DFT results

Task: estimate the DFT-r2SCAN result for Cu6PtNi [P4/mmm].
Answer: unit-cell volume (Z = 1) 95.09 Å³

Task: estimate the DFT-r2SCAN result for InScLaMg [Imm2].
Answer: conventional cell volume 213.1 Å³ and number of atoms in the cell 8

Task: estimate the GFN1-xTB (tight binding) result for beryllium telluride [P42/mnm].
Answer: cell volume V 180.6 Å³, number of atoms in the cell 8 and volume per atom 22.57 Å³

Q: What does r2SCAN+U give for calcite-type vanadium borate [R-3c]?
A: The unit cell volume (hexagonal axes, 30 atoms) is 270.0 Å³.

Q: What does DFT-PBEsol give for Ga6ON5 [P3m1]?
A: The volume of the conventional unit cell (Z = 1) is 140.3 Å³.

Q: What does r2SCAN+rVV10 give for C2H12F6N6Zr [P-1]?
A: The unit cell volume (Z = 2) is 488.7 Å³.

Task: estimate the DFT-HSE06 result for Y2RePt3Si4 [P-4m2].
Answer: cell volume (Z = 1) 169.8 Å³

Q: What does SevenNet-0 (machine-learned potential) give for AuAg2Pt3Ca3Sr3 [C2]?
A: The unit cell volume is 643.5 Å³, the number of atoms in the cell is 24 and the volume per atom is 26.81 Å³.